formula & symmetry & system & theory & remark & result \\
\hline
cubic Cd$_{3}$BeSe$_{4}$ (cadmium beryllium selenide) & P-43m, cubic & Se-on-Cd antisite defect (Se$_\text{Cd}$) & r2SCAN+rVV10 with HSE06 band edges & - & emission FWHM at 300 K for hole capture in charge state -2 0.37 eV \\
rhombohedral CaGe(BO$_{3}$)$_{2}$ & R-3, rhombohedral & substitutional Be on the B site (Be$_\text{B}$) & r2SCAN with HSE06 band edges & further charges may be stable & PL FWHM (300 K, electron capture, initial charge 0) 0.80 eV \\
ordered Hf$_{0.5}$Zr$_{0.5}$O$_{2}$ & Cmmm, orthorhombic & substitutional Ge on the Zr site (Ge$_\text{Zr}$) & r2SCAN with HSE06 band edges & - & emission FWHM at 300 K for hole capture in charge state -2 0.70 eV \\
3C-SiC & F-43m, cubic & substitutional Sn on the C site (Sn$_\text{C}$) & r2SCAN with HSE06 band edges & - & emission FWHM at 300 K for hole capture in charge state 0 0.39 eV \\
trigonal ordered Mg$_{0.5}$Zn$_{0.5}$Se & P3m1, trigonal & substitutional F on the Se site (F$_\text{Se}$), site 1b at 1/3 2/3 0.13 & r2SCAN+rVV10 with HSE06 band edges & - & emission FWHM at 300 K for hole capture in charge state -1 0.57 eV \\
GaAl3As4 & P-43m & Ga vacancy & r2SCAN with HSE06 band edges & - & emission FWHM at 300 K for hole capture in charge state -2 0.21 eV \\
B-Ta$_{2}$O$_{5}$ & C2/c, monoclinic & substitutional Y on the Ta site (Y$_\text{Ta}$) & r2SCAN with HSE06 band edges & further charges may be stable & PL FWHM (300 K, electron capture, initial charge -1) 0.73 eV \\
gittinsite (CaZrSi$_{2}$O$_{7}$) & - & substitutional P on the Si site (P$_\text{Si}$) & r2SCAN with HSE06 band edges & - & emission FWHM at 300 K for hole capture in charge state 0 0.76 eV \\
cubic ordered In$_{0.25}$Al$_{0.75}$P & P-43m, cubic & P-on-In antisite defect (P$_\text{In}$) & DD-RSH-CAM & - & emission FWHM at 300 K for hole capture in charge state +1 0.32 eV \\
monoclinic SrGaTaO$_{5}$ (strontium gallium tantalum oxide) & C2/c, monoclinic & substitutional Li on the Sr site (Li$_\text{Sr}$) & r2SCAN with HSE06 band edges & - & PL FWHM (300 K, electron capture, initial charge 0) 0.74 eV \\
Ba(BF4)2 & C2/m & interstitial F & r2SCAN with HSE06 band edges & - & PL FWHM (300 K, electron capture, initial charge 0) 0.97 eV \\
CaFe2O4-type SrY$_{2}$O$_{4}$ & - & substitutional Zr on the Y site (Zr$_\text{Y}$), site 4c at 0.08 0.25 0.89 & r2SCAN with HSE06 band edges & further charges may be stable & emission FWHM at 300 K for hole capture in charge state 0 0.65 eV \\
monoclinic Li$_{5}$TaO$_{5}$ (lithium tantalum oxide) & C2/m, monoclinic & missing Ta atom (V$_\text{Ta}$) & r2SCAN with HSE06 band edges & further charges may be stable & emission FWHM at 300 K for hole capture in charge state -3 0.66 eV \\
orthorhombic BaCaMgSbP & Cmc2$_{1}$, orthorhombic & missing Sb atom (V$_\text{Sb}$) & r2SCAN+rVV10 with HSE06 band edges & further charges may be stable & PL FWHM (300 K, electron capture, initial charge +2) 0.28 eV \\
trigonal BaSrZn$_{2}$O$_{2}$Se$_{2}$ & P3m1, trigonal & substitutional N on the Se site (N$_\text{Se}$), site 1b at 1/3 2/3 0.21 & r2SCAN with HSE06 band edges & - & PL FWHM (300 K, electron capture, initial charge 0) 0.51 eV \\
rhombohedral SbI$_{3}$ & R-3, rhombohedral & substitutional Te on the I site (Te$_\text{I}$) & r2SCAN+rVV10 with HSE06 band edges & further charges may be stable & PL FWHM (300 K, electron capture, initial charge 0) 0.37 eV \\
hexagonal Sr$_{4}$Nb$_{2}$O$_{9}$ (strontium niobium oxide) & P6$_{3}$/m, hexagonal & substitutional Li on the Sr site (Li$_\text{Sr}$), site 4f at 1/3 2/3 0.14 & r2SCAN with HSE06 band edges & further charges may be stable & PL FWHM (300 K, electron capture, initial charge 0) 0.78 eV \\
orthorhombic PtF$_{4}$ (platinum fluoride) & Fdd2, orthorhombic & substitutional Mn on the Pt site (Mn$_\text{Pt}$) & r2SCAN with HSE06 band edges & - & emission FWHM at 300 K for hole capture in charge state -1 0.44 eV \\
BaAl4S7 & Pmn21 & K on Ba's site & r2SCAN with HSE06 band edges & - & PL FWHM (300 K, electron capture, initial charge 0) 0.46 eV \\
Sc2In4O9 & P-3c1 & N on O's site, site 12g at 0.04 0.36 0.92 & r2SCAN with HSE06 band edges & further charges may be stable & emission FWHM at 300 K for hole capture in charge state -1 0.58 eV \\
pyrite-type SiN$_{2}$ & - & substitutional O on the N site (O$_\text{N}$) & r2SCAN with HSE06 band edges & - & PL FWHM (300 K, electron capture, initial charge 0) 0.81 eV \\
Dy2O3 & P-3m1 & C on O's site, site 1a at 0 0 0 & r2SCAN with HSE06 band edges & further charges may be stable & PL FWHM (300 K, electron capture, initial charge 0) 0.54 eV \\
orthorhombic BaYAgTe$_{3}$ (barium yttrium silver telluride) & Cmcm, orthorhombic & substitutional Co on the Y site (Co$_\text{Y}$) & r2SCAN+rVV10 with HSE06 band edges & further charges may be stable & emission FWHM at 300 K for hole capture in charge state -2 0.35 eV \\
tetragonal AgCuAl$_{2}$S$_{4}$ (silver copper aluminum sulfide) & I-42m, tetragonal & Al-on-Cu antisite defect (Al$_\text{Cu}$) & r2SCAN with HSE06 band edges & further charges may be stable & emission FWHM at 300 K for hole capture in charge state 0 0.47 eV \\
SrZnF4 & I41/a & Li on Sr's site & r2SCAN with HSE06 band edges & - & PL FWHM (300 K, electron capture, initial charge 0) 1.12 eV \\
rhombohedral ordered Ga$_{0.5}$Al$_{0.5}$Sb & R3m, rhombohedral & Sb-on-Al antisite defect (Sb$_\text{Al}$) & r2SCAN+rVV10 with HSE06 band edges & - & PL FWHM (300 K, electron capture, initial charge +2) 0.19 eV \\
VO(PO4) & P4/n & Ti on V's site & r2SCAN+rVV10 with HSE06 band edges & further charges may be stable & PL FWHM (300 K, electron capture, initial charge 0) 0.74 eV \\
double perovskite Sr$_{2}$DyNbO$_{6}$ & - & substitutional F on the O site (F$_\text{O}$), site 4e at 0.18 0.02 0.27 & r2SCAN with HSE06 band edges & further charges may be stable & emission FWHM at 300 K for hole capture in charge state 0 0.70 eV \\
B-Nb2O5 & C2/c & Sn on Nb's site & r2SCAN with HSE06 band edges & - & PL FWHM (300 K, electron capture, initial charge 0) 0.69 eV \\
alpha-As$_{2}$Se$_{3}$ & - & substitutional P on the Se site (P$_\text{Se}$), site 4e at 0.13 0.62 0.6 & r2SCAN+rVV10 with HSE06 band edges & further charges may be stable & PL FWHM (300 K, electron capture, initial charge 0) 0.41 eV \\
monoclinic Cu$_{2}$TiSe$_{3}$ (copper titanium selenide) & C2/m, monoclinic & missing Se atom (V$_\text{Se}$), site 4i at 0.42 0 0.64 & r2SCAN with HSE06 band edges & - & PL FWHM (300 K, electron capture, initial charge +2) 0.20 eV \\
orthorhombic Ba$_{2}$In$_{2}$O$_{5}$ & - & substitutional Mg on the In site (Mg$_\text{In}$), site 4b at 0.25 0.56 0.03 & r2SCAN with HSE06 band edges & further charges may be stable & PL FWHM (300 K, electron capture, initial charge 0) 0.57 eV \\